DFT results

| Compound | Space group | experimental value | Functional | Result |
|---|---|---|---|---|
| CsKCuAs | #11 | - | r2SCAN+rVV10 | electron density-of-states effective mass 0.64 m₀; Nc at room temperature 1.3e+19 per cm³; ΔE to next CB 0.60 eV; effective mass of holes 1.1 m₀; valence band DOS mass 1.1 m₀; VB effective density of states at room temperature 3.1e+19 per cm³ |
| NaPtPuO6 | #163 | - | r²SCAN | electron density-of-states effective mass 8.4 m₀; Nc at room temperature 6.2e+20 per cm³; energy separation to the next conduction band of the same spin 0.00 eV; energy offset to the CBM of the other spin channel 0.23 eV; effective mass of holes 3.8 m₀; valence band DOS mass 6.6 m₀ |
| Ba4Ga2O7 | #14 | - | r²SCAN | electron density-of-states effective mass 0.42 m₀; Nc at room temperature 6.8e+18 per cm³; ΔE to next CB 0.46 eV; effective mass of holes 7.9 m₀; valence band DOS mass 7.3 m₀; VB effective density of states at room temperature 4.9e+20 per cm³ |
| Cu3FeO6 | #65 | - | r2SCAN+U | electron density-of-states effective mass 1.3 m₀; Nc at room temperature 3.9e+19 per cm³; energy separation to the next conduction band of the same spin 0.04 eV; effective mass of holes 1.8 m₀; valence band DOS mass 2.4 m₀; VB effective density of states at room temperature 9.5e+19 per cm³ |
| Cu2S | Pnma | Cu2S (α, orthorhombic): hole mass = 1.8 m_e | r²SCAN | electron density-of-states effective mass 0.30 m₀; Nc at room temperature 4.1e+18 per cm³; ΔE to next CB 1.14 eV; effective mass of holes 1.1 m₀; valence band DOS mass 2.1 m₀; VB effective density of states at room temperature 7.5e+19 per cm³ |
| Ag2SiAs2 | I-42d | - | r²SCAN | electron density-of-states effective mass 0.39 m₀; Nc at room temperature 6.1e+18 per cm³; ΔE to next CB 0.05 eV; effective mass of holes 0.14 m₀; valence band DOS mass 0.18 m₀; VB effective density of states at room temperature 2e+18 per cm³ |
| CeBi2MnO6 | R3 | - | r2SCAN+U | electron density-of-states effective mass 34 m₀; Nc at room temperature 5e+21 per cm³; energy separation to the next conduction band of the same spin 0.15 eV; energy offset to the CBM of the other spin channel 0.09 eV; effective mass of holes 3.4 m₀; valence band DOS mass 7.0 m₀ |
| BaSrZrO4 | #107 | - | r²SCAN | electron density-of-states effective mass 1.4 m₀; Nc at room temperature 4.1e+19 per cm³; ΔE to next CB 0.60 eV; effective mass of holes 2.7 m₀; valence band DOS mass 6.9 m₀; VB effective density of states at room temperature 4.5e+20 per cm³ |